First-principles data

r²SCAN predicts that rhombohedral CoMnF6 (space group R-3) (remark: not the ground state) has a unit cell volume (hexagonal axes, 24 atoms) of 283.8 Å³ and a volume per atom of 11.82 Å³.
PBE+D3(BJ) gives RbF (space group Pm-3m) a volume of the conventional unit cell of 39.93 Å³ and a number of atoms in the cell of 2.
r²SCAN predicts that rhombohedral Ta2BeO6 (space group R32) has a volume of the conventional unit cell (hexagonal axes, 27 atoms) of 296.5 Å³.
GFN1-xTB (tight binding) gives rhombohedral GeSi7 (space group R3) a unit cell volume (hexagonal axes) of 491.5 Å³, a number of atoms in the cell of 24 and a volume per atom of 20.48 Å³.
r2SCAN+rVV10 predicts that Sr4As2Te (space group Fd-3m) has a unit cell volume of 2300 Å³ and a number of formula units Z of 8.
LDA gives B2 GaCo a unit cell volume of 22.38 Å³ and a number of atoms in the cell of 2.
HSE06 gives orthorhombic Sn2Rh4VNb (space group Cmmm) (remark: not the ground state) a volume of the unit cell (Z = 2) of 249.1 Å³.
PET-OMat-S (machine-learned potential) gives orthorhombic PdNbSi2 (space group Pmma) a cell volume of 122.4 Å³ and a number of formula units Z of 2.
r²SCAN predicts that WAs (space group I41md) has a unit cell volume of 130.0 Å³ and a number of atoms in the cell of 8.
PBEsol gives Ti3FePdNi3 (space group P4mm) a volume of the unit cell (8 atoms) of 103.3 Å³.
PBEsol gives orthorhombic CoLaSi3 (space group Fmm2) a unit cell volume of 327.3 Å³, a number of atoms in the cell of 20 and a volume per atom of 16.37 Å³.
Stillinger-Weber (force field) predicts that wurtzite ZnSe (space group P63mc) has a volume of the conventional unit cell of 91.09 Å³ and a number of formula units Z of 2.
r²SCAN gives ZnHfO3 (space group R-3c) a conventional cell volume (hexagonal axes, 30 atoms) of 354.0 Å³.
r²SCAN predicts that GaGeO2 (space group R3m) has a unit cell volume (hexagonal axes) of 146.8 Å³, a number of atoms in the cell of 12 and a volume per atom of 12.23 Å³.
GFN1-xTB (tight binding) gives trigonal Nb3WSe7Te (space group P3m1) a cell volume of 212.8 Å³ and a number of atoms in the cell of 12.
r²SCAN gives orthorhombic Ta2MgN4 (space group Cmcm) a volume of the unit cell of 310.8 Å³ and a number of formula units Z of 4.
r2SCAN+U predicts that triclinic CoCu3F8 (space group P1) has a unit cell volume of 156.5 Å³ and a number of atoms in the cell of 12.
MACE-MPA-0 (machine-learned potential) gives half-Heusler BiCoZr a unit cell volume (Z = 4) of 239.6 Å³.
PBEsol predicts that orthorhombic Ga3In2Sb2As3 (space group Imm2) has a conventional cell volume of 543.1 Å³ and a number of formula units Z of 2.
r²SCAN predicts that trigonal Hg3Mg3Se5Te (space group P3m1) has a unit cell volume of 347.1 Å³, a number of formula units Z of 1 and a volume per atom of 28.92 Å³.
PET-OMat-S+D3(BJ) (machine-learned potential) gives m-HfO2 a unit-cell volume (12 atoms) of 137.8 Å³ and a volume per atom of 11.48 Å³.
r²SCAN predicts that tetragonal Ni2RbS2 (space group I4/mmm) has a unit cell volume of 191.0 Å³ and a number of atoms in the cell of 10.
r²SCAN gives Pt5Ni2Ge4 (space group P3m1) a volume of the conventional unit cell of 170.6 Å³ and a number of formula units Z of 1.
MACE-MPA-0 (machine-learned potential) gives scheelite SrWO4 (space group I41/a) a cell volume V (Z = 4) of 370.6 Å³.